DFT results

Nb5P6 in P63/mcm by r2SCAN -> unit cell volume (Z = 2) 374.3 Å³
Mg2ZnO3 in P3m1 by PBEsol -> cell volume V (Z = 2) 142.3 Å³